Within DFT-r2SCAN, orthorhombic Mg2AlO5B (Pbam) (at T = 300 K) is found to have a lattice thermal conductivity along the a axis of 17 W/m·K, a κ_L along b of 12 W/m·K and a κ_ph ∥ c of 29 W/m·K.

The (001) surface of AgIn3Sb2Te2 (P-4m2) was studied in r2SCAN+rVV10, where its surface semi-local DFT electron affinity (EA) equals 4.63 eV and its surface ionization potential (semilocal DFT) equals 4.87 eV.

orthorhombic Sn2InPt2RuY3 (Amm2) was studied in DFT-r2SCAN, where its principal component of the electric field gradient at the ruthenium site equals 10.5 ×10²¹ V/m², its Ru quadrupolar coupling constant C_Q (absolute value) equals 116 MHz, its highest Ru NQR frequency equals 34.8 MHz, its principal component of the electric field gradient at the indium site equals 4.69 ×10²¹ V/m² and its EFG asymmetry parameter η at the In site equals 0.28.

orthorhombic dysprosium molybdenum boride (DyMoB4) (Pbam) was studied in r2SCAN with spin–orbit coupling (remark: The undoped crystal's own electrons and holes change the coefficient by 10 μV/K or more up to 10¹⁸ per cm³ at 300 K, up to 10¹⁹ at 600 K and up to 10²⁰ at 900 K, and the second set's often at heavier doping and lower temperature too. Those values, of which some even have their sign reversed, hang on the gap, and on giving electrons and holes the same relaxation time. r2SCAN usually makes a gap too narrow. In the DFT code and without spin-orbit coupling, HSE06 gives these bands a gap of 0.49 eV), where its undoped electrical conductivity over relaxation time along the c axis at room temperature equals 0.029 ×10¹⁸ per Ω m s, its undoped electrical conductivity over relaxation time along the c axis at 600 K equals 1.6 ×10¹⁸ per Ω m s and its undoped electrical conductivity over relaxation time along the c axis at 900 K equals 7.0 ×10¹⁸ per Ω m s.

Co2PdTa4S12 (C2/m) was studied in r2SCAN+rVV10, where its B/G equals 2.19, its P-wave velocity V_P equals 3.44 km/s, its shear-wave speed c_s equals 1.84 km/s, its Debye velocity equals 2.05 km/s, its Debye characteristic temperature equals 229 K and its minimum lattice thermal conductivity equals 0.56 W/m·K.

Within DFT-r2SCAN, cubic intermetallic MnCo2Pt (Fm-3m) is found to have a magnetic moment per atom of 2.01 μB/atom.

monoclinic chromium copper telluride (CrCuTe4) (P2/m) was studied in DFT-HSE06, where its average volume per atom equals 27.0 A^3/atom.

Within DFT-r2SCAN, Hf3Ti3OsBi2 (P-62m) is found to have a heat of formation of -0.29 eV atom⁻¹.

hexagonal molybdenum selenide (Mo15Se19) (P6_3/m) was studied in DFT-r2SCAN (remark: metallic, and in good metals electrons carry most of the heat), where its B/G equals 2.00, its P-wave velocity V_P equals 3.13 km/s, its shear-wave speed c_s equals 1.72 km/s, its Debye velocity equals 1.91 km/s, its Debye characteristic temperature equals 200 K and its minimum lattice thermal conductivity equals 0.45 W/m·K.

Within r2SCAN+rVV10 with HSE06 band edges, Pm-3m RbAu (110) covered by P6_3/mmc WS2 (0001) is found to have a band offset VBM(WS2) − VBM(RbAu) of -1.75 eV and a band offset CBM(WS2) − CBM(RbAu) of -0.43 eV.

Within r2SCAN+U, a neutral vanadium vacancy in tetragonal vanadium molybdenum oxide (VMo2O6) (P4_2/mnm) is found to have a total magnetic moment difference (cell with one vacancy minus perfect cell) of -5 μ_B.

The 155Gd Mössbauer spectrum of monoclinic gadolinium yttrium oxide (Gd11Y5O24) (C2) was studied in DFT-r2SCAN, where its mean isomer shift δ with respect to a source in SmPd3 equals 0.49 mm/s.

Within r2SCAN+rVV10, Pnnm Zr2Se (010) on an I4_1/amd YVO4 (100) substrate (remark: this method failed a lab check: work of separation) is found to have a work of separation of 2.35 J/m2.

Within DFT-r2SCAN, the (010) monoclinic Sn7Ge16WO48 surface (C2) is found to have a specific surface energy of 0.90 J/m2.

Within DFT-r2SCAN, a (001) slab of orthorhombic gadolinium ruthenium oxide (Gd3RuO7) (Cmcm) (terminated by a half layer of O, with a half layer of GdRu, a half layer of O and Gd2O3 beneath) is found to have a filled surface-state level above E_v of 0.34 eV and a mean tensile surface stress (τ_11 + τ_22)/2 of 0.5 N/m.

Within DFT-r2SCAN, Mg4In2Ga (Cmcm) is found to have an absorptive part of the interband relative permittivity at 3 eV of 9.2 and an absorptive part of the interband relative permittivity at 5 eV of 1.5.

Within r2SCAN+rVV10, I41md NbP(001) on Pnma GeS(001) is found to have a shortest interatomic distance across the interface of 2.36 angstrom.

monoclinic GaInCu2Te2Se2 (C2) (at T = 300 K) was studied in r2SCAN+rVV10, where its percentage ratio of third-order to harmonic forces under classical thermal sampling equals 22, its four-phonon share of heat-carrying phonon scattering in per cent equals 14 and its wave-like tunneling share of κ_L in percent equals 2.

monoclinic actinium bismuth oxide (AcBiO3) (P2_1/c) was studied in r2SCANh, where its magnetic moment per atom equals 0.00 μB/atom.

Within DFT-HSE06, the boron–antimony complex (B_Si–Sb_Si) in Si (elemental silicon) (remark: shallow levels aren't counted) is found to have a sole stable charge state q of 0 e.

Within DFT-PBEsol, triclinic V2Cs2TeSSe4 (P1) is found to have a bulk modulus of 15 GPa.

monoclinic barium tin germanide (Ba8SnGe2) (C2/m) was studied in DFT-r2SCAN, where its electronic density of states N(E_F) with SO coupling equals 0.37 per eV per atom.

Within B1WC, tetragonal potassium lithium mercury sulfide (KLiHgS2) (I-4m2) is found to have a calculated E_g^dir of 1.971 eV.

triclinic Y3Sr2Ba4Sb3O18 (P1) was studied in DFT-r2SCAN, where its NN Sb–O separation equals 1.98 angstrom, its NN Y–O separation equals 2.21 angstrom, its NN Sr–O separation equals 2.64 angstrom and its NN Ba–O separation equals 2.68 angstrom.

monoclinic iron chromium selenide (FeCr2Se4) (C2/m) was studied in DFT-r2SCAN, where its convex hull distance ΔE_hull equals 23 meV/atom, its E_coh equals 3.80 eV atom⁻¹ and its theoretical density equals 5.81 g/cc. Measurements on it find a density of 5.71 g/cm³ (monoclinic, NiAs-related, X-ray).

Within r2SCAN+U, tetragonal manganese gallium tantalum oxide (MnGaTaO6) (P4_2nm) is found to have a NN Mn–O separation of 1.90 angstrom, a NN Ga–O separation of 1.95 angstrom and a NN Ta–O separation of 1.97 angstrom.

Within DFT-r2SCAN, AgAu2In2 (P4/mbm) is found to have an absorption cross section per particle volume (C_abs/V) for a small sphere immersed in water, 400 to 700 nm of 8.8 μm²/μm³ and an absorption cross section per particle volume (C_abs/V) for a small sphere immersed in water, 700 to 1350 nm of 1.7 μm²/μm³.

Mg6ZrO8 (Fm-3m) was studied in PET-OMAD-S+D3(BJ) (machine-learned potential), where its softest optical mode frequency at q = 0 (negative if unstable) equals 168.3 cm-1, its orientation-averaged phonon thermal conductivity at room temperature equals 11.75 W/m·K and its isotopically pure lattice thermal conductivity κ_pure at room temperature, averaged over x, y and z equals 12.01 W/m·K.

Within DFT-r2SCAN, zinc orthosilicate-III is found to have a softest optical mode frequency at q = 0 (negative if unstable) of 68.08 cm-1, a one-third of the trace of the high-frequency dielectric tensor of 2.998 and an isotropically averaged refractive index n(λ → ∞) of 1.731. Experiment gives Zn2SiO4 (willemite, R-3) a refractive index of 1.691 (at 589 nm).

Fe2F9 (R32) was studied in r2SCAN+U, where its heat of formation equals -1.89 eV atom⁻¹.

tetragonal lithium strontium niobium oxide (Li2Sr3Nb4O13) (I4/mmm) was studied in DFT-r2SCAN, where its average volume per atom equals 12.4 A^3/atom.

Within DFT-HSE06, an aluminum self-interstitial in delafossite copper aluminum dioxide (R-3m) (remark: further charges may be stable) is found to have an E(+3/+2) - E_VBM of 0.49 eV, an E_CBM - E(+3/+2) of 3.00 eV, an E(+2/+1) - E_VBM of 1.54 eV and an E_CBM - E(+2/+1) of 1.95 eV.